First-principles data

According to DFT (PBEsol), VRu<sub>2</sub>O<sub>6</sub> [P-42<sub>1</sub>m] has a unit-cell volume (Z = 2) of 180.2 Å³ and a volume per atom of 10.01 Å³.
According to hybrid DFT (HSE06), Ca2IrGaN [P4/mmm] has a unit-cell volume of 95.29 Å³ and a number of atoms in the cell of 5.
According to r²SCAN+rVV10, ReNa<sub>2</sub>Cl<sub>6</sub> [R-3] has a unit-cell volume (hexagonal axes) of 648.5 Å³ and a number of formula units Z of 3.
According to DFT (PBEsol), Mg4As2Se [P4/mmm] has a unit-cell volume (7 atoms) of 158.2 Å³.
At the r²SCAN+rVV10 level, Mo<sub>3</sub>Se<sub>4</sub>TeS [Cm] shows a unit-cell volume (18 atoms) of 388.2 Å³.
At the BEEF-vdW level, ordered LiBTe0.25S0.25Se1.5 [P1] shows a unit-cell volume (16 atoms) of 292.1 Å³.
According to DFT (r2SCAN), Sn<sub>12</sub>ZrSr<sub>3</sub>O<sub>16</sub> [P1] has a unit-cell volume of 602.9 Å³ and a number of formula units Z of 1.
At the HSE06+D3 level, SnCaS<sub>2</sub> [P2<sub>1</sub>/m] shows a unit-cell volume of 180.9 Å³ and a number of formula units Z of 2.
At the HISS level, MgZrAg [P4/nmm] shows a unit-cell volume of 124.4 Å³ and a number of atoms in the cell of 6.
At the DFT (PBEsol) level, AlB2-type TaB<sub>2</sub> shows a unit-cell volume (3 atoms) of 27.09 Å³.
According to MACE-MPA-0 (machine-learned potential), Cu7Sn [Fm-3m] has a unit-cell volume of 424.0 Å³ and a number of atoms in the cell of 32.
According to DFT (PBEsol), PtTiSi [Pnma] has a unit-cell volume of 174.5 Å³ and a number of formula units Z of 4.
At the DFT (PBEsol) level, Sn<sub>3</sub>N<sub>4</sub> [P31c] shows a unit-cell volume (Z = 4) of 473.0 Å³.
According to DFT (r2SCAN), CaMg2Ni2 [I4/mmm] has a unit-cell volume of 189.2 Å³, a number of formula units Z of 2 and a volume per atom of 18.92 Å³.
At the optB88-vdW level, marcasite-type RuP<sub>2</sub> shows a unit-cell volume (6 atoms) of 89.46 Å³.
According to r²SCAN+rVV10, AuBaC<sub>4</sub> [P6/mmm] has a unit-cell volume (12 atoms) of 196.4 Å³.